Pt8Cu [I4/mmm]; DFT-PBEsol; cell volume (Z = 2) 264.0 Å³
tetragonal ZnBeGe<sub>2</sub>As<sub>4</sub> [I-4, no. 82]; PET-OMat-S (machine-learned potential); unit cell volume (Z = 2) 350.1 Å³
Ta2Ge3 [I4/mmm]; DFT-r2SCAN; volume of the conventional unit cell (10 atoms) 163.3 Å³
hexagonal TiN (titanium nitride) [P-62m, no. 189]; DFT-r2SCAN; conventional cell volume 63.08 Å³; number of formula units Z 3
Pb4CdS5 [I4/m]; DFT-HSE06; unit-cell volume (20 atoms) 509.0 Å³
Cu3AsSe4 [P-43m]; DFT-r2SCAN; volume of the unit cell 171.6 Å³; number of atoms in the cell 8; volume per atom 21.45 Å³
Zn6S4SeTe [P3m1]; PET-MAD-S 1.6 (machine-learned potential); volume of the conventional unit cell 258.0 Å³; number of formula units Z 1
tetragonal AuHf<sub>2</sub> [I4/mmm, no. 139]; DFT-PBEsol; volume of the conventional unit cell (Z = 2) 119.5 Å³
orthorhombic MnCaBa<sub>2</sub>Se<sub>4</sub> [Cmc2<sub>1</sub>, no. 36]; DFT-r2SCAN; unit cell volume (Z = 4) 985.0 Å³
tetragonal GaY<sub>2</sub> [I4/mcm, no. 140]; DFT-r2SCAN; cell volume V 328.7 Å³; number of atoms in the cell 12; volume per atom 27.39 Å³
orthorhombic Fe<sub>5</sub>N [Pmma, no. 51]; DFT-r2SCAN; cell volume (Z = 8) 529.0 Å³
CsRbMg2Sb2 [P4mm]; HSEsol; unit-cell volume (6 atoms) 206.2 Å³
monoclinic HgAg<sub>2</sub>SiS<sub>3</sub>Te [Cm, no. 8]; DFT (LDA); unit cell volume (16 atoms) 362.8 Å³
Ir2Rh [Immm]; DFT (LDA); cell volume 81.56 Å³; number of atoms in the cell 6
tetragonal Al<sub>3</sub>Ga<sub>2</sub>As<sub>3</sub>Sb<sub>2</sub> [I-4m2, no. 119]; DFT-r2SCAN; conventional cell volume 507.9 Å³; number of atoms in the cell 20; volume per atom 25.40 Å³
MgTiAuPt [F-43m]; r2SCAN+SOC; unit-cell volume 260.5 Å³; number of atoms in the cell 16; volume per atom 16.28 Å³